Calculated properties

CsRb2TcCl8 in P2/m
functional: DFT-HSE06
computed minimum direct band gap: 1.81 eV

YCo in Pnma
functional: DFT-r2SCAN
heat of formation: -0.1 eV atom⁻¹

MnPt5 in Cmmm, ε_biax = -2% in the (010) plane
functional: PET-OMat-S (machine-learned potential)
lowest zone-centre optic mode frequency (negative when imaginary): 86.49 cm-1

ScMg3Pd2 in Fd-3m
functional: DFT-r2SCAN
Sc-3d N(EF) per eV per Sc atom: 1.28
Pd-4d N(EF) per eV per Pd atom: 0.17

BaSn3I8 in R-3m
functional: r2SCAN+rVV10
computed bandgap: 2.1 eV

Sr2FeTaO6 in P4/mmm, ε_biax = +1% in the (001) plane
functional: PBEsol+DMFT
maximum long-time d-shell magnetic moment in the paramagnetic phase: 4.621 Bohr magnetons
largest instantaneous d-electron local moment: 4.658 Bohr magnetons

Li4MnFeO6 in C2
functional: r2SCAN+U
occupation n_3d per Mn atom: 4.8
VBM-referenced center of mass of the occupied Mn 3d partial DOS: -4.24 eV
occupation n_3d per Fe atom: 5.6
VBM-referenced center of mass of the occupied Fe 3d partial DOS: -5.97 eV
occupation n_2p per O atom: 5.1
VBM-referenced center of mass of the occupied O 2p partial DOS: -3.03 eV

Zr2I5Br in Amm2
functional: r2SCAN+D3(BJ)
heat of formation: -1.5 eV atom⁻¹

ScNbCoRu in P4mm
functional: r2SCAN with spin–orbit coupling
spin magnetisation: 0.22 T

Cs3Ge2Br7 in I4/mmm
functional: r2SCAN+rVV10
hole eff. mass (ab plane): 0.10 mₑ

Ho2NiB4O10 in P21/c
functional: r2SCAN+U
θCW without 4f moments: 0.57 K

CuRuF6 in P-1, for T = 300 K
functional: DFT-r2SCAN
median speed of heat-carrying phonons along the lowest-κ direction: 1.4 km/s
τ_median of heat carriers along the axis of smallest κ: 6.1 ps

Ca3Ga2P4 in C2/c, Li replacing Ca, site (0.12, 0.37, 0.98), multiplicity 8, Wyckoff letter f
functional: DD-RSH-CAM
acceptor ionization energy (0/1-): 0.01 eV
(0/1-) CTL below the CBM: 1.82 eV

CaTe2F10 in C2/c, electron carriers
functional: HSE06 with spin–orbit coupling
highest power factor normalised by the relaxation time at 300 K: 8.0 ×10¹⁰ W/(m K² s)
highest power factor normalised by the relaxation time at 600 K: 11 ×10¹⁰ W/(m K² s)
highest power factor normalised by the relaxation time at 900 K: 12 ×10¹⁰ W/(m K² s)

La2MgAl7 in P-4m2
functional: DFT-r2SCAN
small-sphere absorption in water over the 400–700 nm range: 11 μm²/μm³
small-sphere absorption in water over the 700–1350 nm range: 4.6 μm²/μm³

Ba4CuAsS3 in P63/mmc, (21-30) surface
functional: DFT-r2SCAN
specific surface energy: 0.7 J/m2